r2SCAN+rVV10 run on YScPt4Al2 (P-6m2), Ge substituting for Al, 1 in 8 finished: density of states within about 0.4 eV of the Fermi energy = 0.468 states/eV per atom
r2SCAN run on NiGeTe (No. 14) finished: 5s-projected electron count per Te site in the occupied bands = 1.8, EF-referenced center of mass of the occupied Te 5s partial DOS = -11.94 eV, 5p-projected electron count per Te site in the occupied bands = 4.2, EF-referenced center of mass of the occupied Te 5p partial DOS = -3.76 eV